Simulation summary

Ga5P4Sb in R3m / PET-OMat-S (machine-learned potential) / unit cell volume (hexagonal axes) 675.5 Å³ / number of formula units Z 3
MgZn₂HgS₄ in I4̄ / GGA-PBEsol / unit cell volume 343.2 Å³ / number of atoms in the cell 16 / volume per atom 21.45 Å³
AlRuVO5 in P21/c / r2SCAN+U / unit cell volume 309.1 Å³ / number of atoms in the cell 32 / volume per atom 9.660 Å³
RbAuC₂N₂ in R3̄ / GGA-PBE / unit cell volume (hexagonal axes) 1473 Å³ / number of atoms in the cell 54